When antifluorite Na2Te (111) on a cubic Mg2Ge (111) substrate is calculated with r2SCAN+rVV10 with HSE06 band edges, the valence band step from Mg2Ge to Na2Te is -2.17 eV and the conduction band step from Mg2Ge to Na2Te is 0.13 eV.

We ran r2SCAN+rVV10 with HSE06 band edges on cubic YN (100) on a tetragonal ZrO2 (001) substrate and found that its valence band step from ZrO2 to YN is 2.50 eV and its conduction band step from ZrO2 to YN is -2.13 eV.

When trigonal CdAs2O6 (10-11) on a cubic ZnSe (110) substrate is calculated with r2SCAN+rVV10 with HSE06 band edges, the valence band step from ZnSe to CdAs2O6 is -2.59 eV and the conduction band step from ZnSe to CdAs2O6 is -0.71 eV.

We ran r2SCAN+rVV10 with HSE06 band edges on trigonal La2O3 (0001) on a monoclinic In2Ge2O7 (110) substrate and found that its valence band step from In2Ge2O7 to La2O3 is 1.71 eV and its conduction band step from In2Ge2O7 to La2O3 is 3.11 eV.

When rock-salt MgO (100) on a chalcopyrite AgGaTe2 (101) substrate is calculated with r2SCAN+rVV10 with HSE06 band edges, the valence band step from AgGaTe2 to MgO is -1.64 eV and the conduction band step from AgGaTe2 to MgO is 3.99 eV.

When X1-La2SiO5 (10-1) on a tetragonal BaO2 (001) substrate is calculated with r2SCAN+rVV10 with HSE06 band edges, the valence band step from BaO2 to La2SiO5 is -0.84 eV and the conduction band step from BaO2 to La2SiO5 is 1.55 eV.

When R-3m B(11-20) on Ia-3 In2O3(110) is calculated with r2SCAN+rVV10 with HSE06 band edges, the valence band step from In2O3 to B is 2.80 eV and the conduction band step from In2O3 to B is 2.25 eV.

When cubic CsPbF3 (100) on a tetragonal BaO2 (001) substrate is calculated with r2SCAN+rVV10 with HSE06 band edges, the valence band step from BaO2 to CsPbF3 is 0.607 eV and the conduction band step from BaO2 to CsPbF3 is -0.489 eV.

We ran r2SCAN+rVV10 with HSE06 band edges on α-BiNbO4 (010) on a monoclinic YTaO4 (001) substrate and found that its valence band step from YTaO4 to BiNbO4 is 2.63 eV and its conduction band step from YTaO4 to BiNbO4 is 1.14 eV.

When hexagonal Sc2O2S (0001) on a 4H SiC (0001)A substrate is calculated with r2SCAN+rVV10 with HSE06 band edges, the valence band step from SiC to Sc2O2S is -0.752 eV and the conduction band step from SiC to Sc2O2S is -0.651 eV.

We ran r2SCAN+rVV10 with HSE06 band edges on trigonal TiS2 (0001) on a cubic SrZrO3 (100) substrate and found that its valence band step from SrZrO3 to TiS2 is 0.467 eV and its conduction band step from SrZrO3 to TiS2 is -3.77 eV.

When P42/ncm AuI(001) on P212121 Rb2S5(001) is calculated with r2SCAN+rVV10 with HSE06 band edges, the valence band step from Rb2S5 to AuI is 0.03 eV and the conduction band step from Rb2S5 to AuI is -0.62 eV.

We ran r2SCAN+rVV10 with HSE06 band edges on cubic InSb (110) on a perovskite PrScO3 (100) substrate (remark: 4f levels left out) and found that its valence band step from PrScO3 to InSb is 3.37 eV and its conduction band step from PrScO3 to InSb is -2.61 eV.

When cubic GeTe (111) on a cubic Mg2Sn (111) substrate is calculated with r2SCAN+rVV10 with HSE06 band edges, the valence band step from Mg2Sn to GeTe is 0.15 eV and the conduction band step from Mg2Sn to GeTe is 0.39 eV.

When tetragonal Ag4SiO4 (111) on a rhombohedral CdCN2 (01-12) substrate is calculated with r2SCAN+rVV10 with HSE06 band edges, the valence band step from CdCN2 to Ag4SiO4 is -0.552 eV and the conduction band step from CdCN2 to Ag4SiO4 is -2.35 eV.

When F-43m TiNiSn(110) on C2/m BaBiO3(10-1) is calculated with r2SCAN+rVV10 with HSE06 band edges, the valence band step from BaBiO3 to TiNiSn is 0.15 eV and the conduction band step from BaBiO3 to TiNiSn is 0.16 eV.

When I4/mmm Ba3In2O6(001) on P-4m2 AlInP2(100) [zincblende (110)] is calculated with r2SCAN+rVV10 with HSE06 band edges, the valence band step from AlInP2 to Ba3In2O6 is -0.87 eV and the conduction band step from AlInP2 to Ba3In2O6 is -0.94 eV.

We ran r2SCAN+rVV10 with HSE06 band edges on hexagonal AlN (11-20) on a rhombohedral ScBO3 (10-11) substrate and found that its valence band step from ScBO3 to AlN is 2.22 eV and its conduction band step from ScBO3 to AlN is 1.55 eV.

When Fm-3m GeTe(110) on Pnma PrScO3(001) is calculated with r2SCAN+rVV10 with HSE06 band edges (remark: 4f levels left out), the valence band step from PrScO3 to GeTe is 3.43 eV and the conduction band step from PrScO3 to GeTe is -2.35 eV.

When monoclinic InTaO4 (110) on a cubic GaSb (110) substrate is calculated with r2SCAN+rVV10 with HSE06 band edges, the valence band step from GaSb to InTaO4 is -3.42 eV and the conduction band step from GaSb to InTaO4 is 1.32 eV.

When SiO2 (100) [I-42d] on a cubic GaSb (110) substrate is calculated with r2SCAN+rVV10 with HSE06 band edges, the valence band step from GaSb to SiO2 is -4.46 eV and the conduction band step from GaSb to SiO2 is 2.76 eV.

When zircon-type ZrSiO4 (100) on a trigonal Te (10-10) substrate is calculated with r2SCAN+rVV10 with HSE06 band edges, the valence band step from Te to ZrSiO4 is -3.50 eV and the conduction band step from Te to ZrSiO4 is 2.58 eV.

We ran r2SCAN+rVV10 with HSE06 band edges on tetragonal Pr2O2Te (101) on a tetragonal SnO2 (110) substrate (remark: 4f levels left out) and found that its valence band step from SnO2 to Pr2O2Te is 3.41 eV and its conduction band step from SnO2 to Pr2O2Te is 2.81 eV.

When I-42d AgAlS2(101) on C2/m Ga2O3(100) is calculated with r2SCAN+rVV10 with HSE06 band edges, the valence band step from Ga2O3 to AgAlS2 is 2.30 eV and the conduction band step from Ga2O3 to AgAlS2 is 1.32 eV.

We ran r2SCAN+rVV10 with HSE06 band edges on tetragonal InGaP2 (100) [zincblende (110)] on a monoclinic Li3TaO4 (001) substrate and found that its valence band step from Li3TaO4 to InGaP2 is 2.86 eV and its conduction band step from Li3TaO4 to InGaP2 is -1.52 eV.

We ran r2SCAN+rVV10 with HSE06 band edges on Pnnm InS(010) on P63/mmc WSe2(0001) and found that its valence band step from WSe2 to InS is -1.44 eV and its conduction band step from WSe2 to InS is -0.97 eV.

When Fd-3m Ge(110) on Pm-3m Ca3SnO(110) is calculated with r2SCAN+rVV10 with HSE06 band edges, the valence band step from Ca3SnO to Ge is -0.309 eV and the conduction band step from Ca3SnO to Ge is 0.122 eV.

When F-43m GaAs(111)B on F-43m CdS(111)A, fit 3 is calculated with r2SCAN+rVV10 with HSE06 band edges (remark: not checked against measurements), the valence band step from CdS to GaAs is 1.69 eV and the conduction band step from CdS to GaAs is 0.89 eV.

We ran r2SCAN+rVV10 with HSE06 band edges on orthorhombic PbBi2S4 (001) on a cubic CdS (110) substrate and found that its valence band step from CdS to PbBi2S4 is 0.154 eV and its conduction band step from CdS to PbBi2S4 is -0.675 eV.

We ran r2SCAN+rVV10 with HSE06 band edges on rhombohedral RbTmO2 (10-14) on a monoclinic SrBi2O4 (100) substrate (remark: 4f levels left out) and found that its valence band step from SrBi2O4 to RbTmO2 is 0.254 eV and its conduction band step from SrBi2O4 to RbTmO2 is 1.84 eV.

When cubic CeO2 (110) on a cubic Cu3NbS4 (110) substrate is calculated with r2SCAN+rVV10 with HSE06 band edges, the valence band step from Cu3NbS4 to CeO2 is -2.07 eV and the conduction band step from Cu3NbS4 to CeO2 is -1.17 eV.

When paraelectric BaAl2O4 (0001) on a hexagonal WSe2 (0001) substrate is calculated with r2SCAN+rVV10 with HSE06 band edges, the valence band step from WSe2 to BaAl2O4 is -1.45 eV and the conduction band step from WSe2 to BaAl2O4 is 2.77 eV.